hexagonal La7Co3 (P63mc); DFT (r2SCAN); unit cell volume (20 atoms): 544.7 Å³; volume per atom: 27.24 Å³
Cu3Au-type HfPt3; PET-OMat-S (machine-learned potential); unit cell volume: 65.42 Å³; number of formula units Z: 1
Ti2MoPd (P4/mmm); rev-vdW-DF2; unit cell volume: 62.09 Å³; number of atoms in the cell: 4; volume per atom: 15.52 Å³
cubic ZrTiMoPd (F-43m); DFT (r2SCAN); unit cell volume: 270.0 Å³; number of atoms in the cell: 16